Calculated properties

| Compound | Space group | Method | Absorptive part ε2 of the interband dielectric function averaged from 800 to 2500 nm |
|---|---|---|---|
| Nb2AgSe2S4 | C2/m, No. 12 | r²SCAN+rVV10 | 9.7 |
| Hf5NiSb3 (hafnium nickel antimonide) | P63/mcm, No. 193 | r2SCAN | 37 |
| CaLa2ZrAs4 (calcium lanthanum zirconium arsenide) | P2/m, No. 10 | r²SCAN+rVV10 | 11 |
| BaNiRhZn intermetallic | R3m, No. 160 | r2SCAN | 20 |
| AgAu6Zn5 intermetallic | Cmmm, No. 65 | r2SCAN | 25 |
| Y4PtZn2Al intermetallic | R-3m, No. 166 | r2SCAN | 30 |
| DyNi2P2 | I4/mmm | r2SCAN | 26 |
| La4SbTe3 | I4/mmm, No. 139 | r²SCAN+rVV10 | 1.6 |
| ZrRhAg2 | I4/mmm | r2SCAN | 12 |
| YbPd2Si (ytterbium palladium silicide) | Pnma, No. 62 | r2SCAN | 34 |
| MnAlO4 (manganese aluminum oxide) | I41md, No. 109 | r²SCAN+U | 6.1 |
| Ba2ZnGa3 intermetallic | Cm, No. 8 | r2SCAN | 18 |
| GaV4C2S | P-6m2, No. 187 | r2SCAN | 44 |
| CrMnGa intermetallic | I4mm, No. 107 | r2SCAN | 32 |
| SrMnCuAs2 (strontium manganese copper arsenide) | I-4m2, No. 119 | r2SCAN | 11 |
| ScMgZr2C (scandium magnesium zirconium carbide) | P4/mmm, No. 123 | r2SCAN | 18 |
| GaTi3C2 MAX phase | - | r2SCAN | 25 |
| Pd4CuSn intermetallic | C2/m, No. 12 | r2SCAN | 30 |
| TaAl4 intermetallic | I4/m, No. 87 | r2SCAN | 20 |
| Tb3CuAl3Ge2 (terbium copper aluminum germanide) | P-62m, No. 189 | r2SCAN | 21 |
| La2Pd4As3P | P-4m2 | r2SCAN | 34 |
| Ca3Au2Zn intermetallic | P4/mmm, No. 123 | r2SCAN | 9.5 |
| La4OsRhCl2 | P2/m | r²SCAN+rVV10 | 10 |
| Ti4NiN2 | Cmcm | r2SCAN | 35 |
| Ta2Ni3Ir3 | Pmmm | r2SCAN | 39 |
| PtCu2 intermetallic | C2/m, No. 12 | r2SCAN | 31 |
| Ag2AuZn intermetallic | I4/mmm, No. 139 | r2SCAN | 34 |
| V4AuGaC2 (vanadium gold gallium carbide) | P-6m2, No. 187 | r2SCAN | 41 |
| ZrPd2Bi intermetallic | P4/mmm, No. 123 | r2SCAN | 22 |
| CaRuPd2Ga4 intermetallic | R-3m, No. 166 | r2SCAN | 24 |
| V5CrRu2 intermetallic | I4/mmm, No. 139 | r2SCAN | 49 |
| Zr4MnFe3 intermetallic | P4/mmm, No. 123 | r2SCAN | 25 |